First-principles data

* Tm2Hf2O7 (thulium hafnate) (P1): HSE (remark: 4f moments left out) net magnetic moment 0.00 μB/formula unit
* L21 AlCo2Nb: r²SCAN net magnetic moment 2.0 μB/formula unit
* MnAu2GeS4 (I-4): HSE net magnetic moment 0.00 μB/formula unit
* Ga4Co3Fe (P4/mmm): rVV10 (remark: doubtful; other calculations of this phase find no net moment) net magnetic moment 1.81 μB/formula unit
* AuCuCs2O2 (Fmmm): r²SCAN net magnetic moment 0.00 μB/formula unit
* InIr3NpCa (P-3m1): r²SCAN net magnetic moment 3.67 μB/formula unit
* SnNi2CuTe2 (P63/mmc): r²SCAN net magnetic moment 0.00 μB/formula unit
* Pt2Pd3Sb (Cmmm): r²SCAN net magnetic moment 0.00 μB/formula unit
* V4Ti2C3S3 (C2/c): r²SCAN net magnetic moment 0.00 μB/formula unit
* CrLiS2 (C2/m): PBEsol+U net magnetic moment 0.00 μB/formula unit
* Na2NiPO4F (P21/c): r2SCAN+U net magnetic moment 2.00 μB/formula unit
* KCaSiO4H (P21): r2SCAN+rVV10 net magnetic moment 0.00 μB/formula unit